First-principles data

crystal, symmetry, theory, remark, result
cobalt gold copper nitride Co2AuCuN, No. 123, PET-OMat-S (machine-learned potential), not the ground state, cell volume (5 atoms) 57.59 Å³
CaNi2O3(O2), Pmmn, r2SCAN+U, -, cell volume (16 atoms) 205.6 Å³
lead zirconate titanate 50/50, No. 87, PBE+U, -, cell volume 269.3 Å³; number of atoms in the cell 20
2H-tungsten(IV) sulfide, No. 194, LDA, -, cell volume (6 atoms) 102.5 Å³
chiolite (Al3Na5F14), -, r2SCAN-L, -, cell volume 501.2 Å³; number of atoms in the cell 44; volume per atom 11.39 Å³
SnCaSr5GeO2, No. 38, optB88-vdW, -, cell volume (20 atoms) 511.3 Å³; volume per atom 25.56 Å³
Mo2Ni, I4/mcm, EAM (force field), -, cell volume (12 atoms) 170.3 Å³
UAuGe, P63/mmc, r2SCAN, -, cell volume 265.9 Å³; number of atoms in the cell 12
VO2F, Cc, r2SCAN, -, cell volume 194.2 Å³; number of formula units Z 4
Ge4SeTe3, No. 65, r2SCAN, -, cell volume 407.7 Å³; number of formula units Z 2
Pd3Ag5, Cmmm, r2SCAN+rVV10, -, cell volume 256.0 Å³; number of atoms in the cell 16; volume per atom 16.00 Å³
TlSbS2, R-3m, r2SCAN+rVV10, -, "cell volume (hexagonal axes, Z = 3) 305.6 Å³"
Ra2GeO4, No. 139, r2SCAN+D3(BJ), -, cell volume 220.8 Å³; number of formula units Z 2
Ni4Au3In3, P2/m, PBEsol, -, cell volume (Z = 1) 163.5 Å³
bismuth nickel iodide Bi7Ni2I4, No. 12, r2SCAN+rVV10, -, cell volume (Z = 2) 906.6 Å³
Zn2PbGeO6, R3, PBEsol, -, cell volume (hexagonal axes) 329.2 Å³; number of formula units Z 3
Pd4Zr3Ge2Si2, No. 71, r2SCAN, -, cell volume 363.7 Å³; number of atoms in the cell 22; volume per atom 16.53 Å³
KGe3As3, No. 62, r2SCAN+rVV10, -, cell volume (28 atoms) 705.6 Å³
NaLiH6PtO6, P3, MACE-MPA-0+D3(BJ) (machine-learned potential), -, cell volume 123.8 Å³; number of atoms in the cell 15; volume per atom 8.250 Å³
GaIn3O6, R3, PET-MAD-S 1.6 (machine-learned potential), -, cell volume (hexagonal axes) 356.4 Å³; number of formula units Z 3; volume per atom 11.88 Å³
intermetallic PtGa, No. 198, LAK, -, cell volume (8 atoms) 123.2 Å³; volume per atom 15.40 Å³
intermetallic LaCu4Al, No. 187, r2SCAN, -, cell volume (6 atoms) 97.68 Å³
gallium monoarsenide, No. 166, LAK, -, cell volume (hexagonal axes) 292.6 Å³; number of formula units Z 6; volume per atom 24.38 Å³
Mo3WS4Te4, No. 187, BEEF-vdW, -, cell volume (12 atoms) 274.5 Å³
intermetallic TaAl2, No. 225, PBE, -, cell volume 245.9 Å³; number of atoms in the cell 12; volume per atom 20.49 Å³
thallium cadmium tin telluride Tl2CdSnTe4, No. 121, PET-OMat-S (machine-learned potential), -, cell volume (16 atoms) 703.2 Å³
sodium rhenium chloride Na2ReCl6, No. 148, r2SCAN+rVV10, -, "cell volume (hexagonal axes, Z = 3) 648.5 Å³; volume per atom 24.02 Å³"
Lu4Os3Ga5, Amm2, PBE, -, cell volume 429.1 Å³; number of atoms in the cell 24
calcium digermanide, No. 164, PET-OMAD-S (machine-learned potential), -, cell volume (Z = 1) 67.41 Å³
cobalt digermanide, No. 225, HISS, -, cell volume 168.9 Å³; number of atoms in the cell 12
intermetallic HfPtZn2, No. 216, WC, -, cell volume (16 atoms) 248.6 Å³; volume per atom 15.54 Å³
AuInTe2, P-1, r2SCAN+rVV10, -, cell volume (8 atoms) 254.6 Å³